Simulation summary

crystal & symmetry & method & remark & magnetic moment [μB/formula unit] \\
\hline
magnesium tetrafluoroborate & P-3m1 & r2SCAN+rVV10 & - & 0.00 \\
MgInAlSiAs4 & I-4 & HSE06 & - & 0.00 \\
Tl2TiFCl4 & P4/mmm & PBEsol & another spin order may be lower & 1.00 \\
SrNi3Pb4O12 & R3 & r2SCAN & another spin order may be lower & 5.96 \\
PtPd3Ni4 & I4/mmm & vdW-DF-cx & - & 4.25 \\
half-Heusler HfIrSb & - & r2SCAN+D4 & - & 0.00 \\
epsilon-iron monosilicide & P213 & PBE0 & in its own antiferromagnetic order & 0.00 \\
VMn2Tl & Fm-3m & PBEsol & doubtful; another spin order may be lower & 4.10 \\
Er2NiGe & Amm2 & r2SCAN & 4f moments left out & 0.00 \\
NiCu2 & P-3m1 & PBEsol & - & 0.00 \\
CuV4O10 & C2/m & r2SCAN & the magnetic order is undecided & 0.00 \\
Ruddlesden-Popper Sr3Fe2O7 & - & r2SCAN & - & 0.00 \\
beta-zinc molybdate & - & r2SCAN & - & 0.00 \\
Rb2O & P-3m1 & r2SCAN+rVV10 & - & 0.00 \\
LiRuTeO6 & P-31c & r2SCAN & - & 0.00 \\
LaNpCl6 & P-6 & r2SCAN+U & - & 4.0 \\
La5Pb2Sn2 & Cmce & r2SCAN+rVV10 & the magnetic order is undecided & 0.76 \\
BaS8 & C2 & r2SCAN & - & 0.00 \\
K7Li5Ba5Zn6GeF36 & Cm & r2SCAN & - & 0.00 \\
Ba2CuInO3Te & P4/nmm & HSE06 & - & 0.00 \\
Mn2AlPd9 & P-3m1 & PBEsol+SOC & another spin order may be lower & 8.38 \\
Mn2Fe3Ni3 & P4/mmm & r2SCAN & - & 18.87 \\
MnZn3O4 & P-43m & HISS & other calculations of this phase find no net moment & 5.00 \\
NaBeAs & P213 & r2SCAN & - & 0.00 \\
Fe4In3C2 & P4/mmm & PBE & another spin order may be lower & 6.54 \\
DyNi2Pb & Fm-3m & r2SCAN & another spin order may be lower & 5.15 \\
IrCo5 & P-62m & LDA (VWN) & - & 7.38 \\
CuAl2Se4 & I-4 & r2SCAN+rVV10 & - & 0.95 \\
FePt2Ni & Cmmm & r2SCAN+rVV10 & - & 5.2 \\
FeCu & I41/amd & PBEsol & another spin order may be lower & 2.47 \\
YIrSi & Pnma & r2SCAN & - & 0.00 \\
RbPb2PuCl8 & Pmmm & r2SCAN+rVV10 & - & 5.00 \\